Simulation summary

r2SCAN run on La8Ir4Au [R-3m] finished: spectral extent of optical hyperbolicity = 0.00 eV, mean interband ε″ (800–2500 nm) = 31
r2SCAN run on La2ScPd2 [P4/mbm] finished: spectral extent of optical hyperbolicity = 0.00 eV, mean interband ε″ (800–2500 nm) = 39
r2SCAN run on YZrRu2 [P4/mmm] finished: spectral extent of optical hyperbolicity = 0.00 eV, mean interband ε″ (800–2500 nm) = 17
r2SCAN+rVV10 run on TaNb2S6 [C2/m] finished: spectral extent of optical hyperbolicity = 0.36 eV, mean interband ε″ (800–2500 nm) = 14
r2SCAN run on Ba2NiPt6Si [R-3m] finished: spectral extent of optical hyperbolicity = 0.00 eV, mean interband ε″ (800–2500 nm) = 27
r2SCAN run on YMgSi3 [Cmcm] finished: spectral extent of optical hyperbolicity = 0.00 eV, mean interband ε″ (800–2500 nm) = 45
r2SCAN run on Sc5GaAl2 [I4/mcm] finished: spectral extent of optical hyperbolicity = 0.00 eV, mean interband ε″ (800–2500 nm) = 41
r2SCAN run on Y3Pd2Ga4 [C2/m] finished: spectral extent of optical hyperbolicity = 0.00 eV, mean interband ε″ (800–2500 nm) = 36
r2SCAN run on ScRuZn [I4mm] finished: spectral extent of optical hyperbolicity = 0.32 eV, mean interband ε″ (800–2500 nm) = 13
r2SCAN run on Zr3TaNi2 [Fmm2] finished: spectral extent of optical hyperbolicity = 0.00 eV, mean interband ε″ (800–2500 nm) = 65
r2SCAN run on Y5IrAu4 [P4/mmm] finished: spectral extent of optical hyperbolicity = 0.00 eV, mean interband ε″ (800–2500 nm) = 25
r2SCAN run on YCuZnGa2 [I-4m2] finished: spectral extent of optical hyperbolicity = 0.00 eV, mean interband ε″ (800–2500 nm) = 21
r2SCAN run on CaMg3Zn [P21/m] finished: spectral extent of optical hyperbolicity = 0.00 eV, mean interband ε″ (800–2500 nm) = 47
r2SCAN run on SrNiZnGa [R3m] finished: spectral extent of optical hyperbolicity = 0.00 eV, mean interband ε″ (800–2500 nm) = 23
r2SCAN run on Nb2W5Mo5 [C2/m] finished: spectral extent of optical hyperbolicity = 0.00 eV, mean interband ε″ (800–2500 nm) = 30
r2SCAN run on La2MgPt3Ga4 [P-4m2] finished: spectral extent of optical hyperbolicity = 0.00 eV, mean interband ε″ (800–2500 nm) = 38
r2SCAN run on La3Ag2In [P4/mmm] finished: spectral extent of optical hyperbolicity = 0.00 eV, mean interband ε″ (800–2500 nm) = 33
r2SCAN run on In2Sn [I4/mmm] finished: spectral extent of optical hyperbolicity = 0.00 eV, mean interband ε″ (800–2500 nm) = 75
r2SCAN run on Ta3Pd2Pt2 [Cmmm] finished: spectral extent of optical hyperbolicity = 0.00 eV, mean interband ε″ (800–2500 nm) = 48
r2SCAN run on Mg3Pd7As4 [C2/m] finished: spectral extent of optical hyperbolicity = 0.00 eV, mean interband ε″ (800–2500 nm) = 31
r2SCAN run on Sr2Ag3AuSn4 [P-4m2] finished: spectral extent of optical hyperbolicity = 0.00 eV, mean interband ε″ (800–2500 nm) = 28
r2SCAN run on Y3IrPdAgIn3 [P-6] finished: spectral extent of optical hyperbolicity = 0.00 eV, mean interband ε″ (800–2500 nm) = 29
r2SCAN run on Sc2Cu2Zn3 [C2/m] finished: spectral extent of optical hyperbolicity = 0.00 eV, mean interband ε″ (800–2500 nm) = 50
r2SCAN run on RbAu3Tl4 [P4/mmm] finished: spectral extent of optical hyperbolicity = 0.00 eV, mean interband ε″ (800–2500 nm) = 25